First-principles data

formula  space group  theory  result
Sr₄Au₂In₅  P2/m, no. 10  r2SCAN  volume of the unit cell 326.0 Å³; number of atoms in the cell 11
Zr₄Ga₂S  C2/m, no. 12  r2SCAN  unit-cell volume 273.0 Å³; number of atoms in the cell 14
Ba₃Mg₃Sb₄  I-43d, no. 220  r2SCAN+rVV10  unit-cell volume 1274 Å³; number of formula units Z 4
PbSnNb₂O₆  P4/mmm, no. 123  LDA  cell volume V 129.1 Å³; number of formula units Z 1; volume per atom 12.91 Å³
Cd2ZnC10N4O8H14Cl4  P-1  HSE06  volume of the unit cell 556.1 Å³; number of formula units Z 1; volume per atom 12.93 Å³
Co₃Ni₄Cu₃  P3m1, no. 156  PET-OMat-S (machine-learned potential)  unit cell volume 110.7 Å³; number of formula units Z 1
TcAg₈Ge₇Si₈P₂₄  Cm, no. 8  r2SCAN  unit-cell volume (96 atoms) 1923 Å³
SrRu₂O₆  P-31m, no. 162  PET-MAD-S 1.6 (machine-learned potential)  volume of the unit cell (9 atoms) 122.4 Å³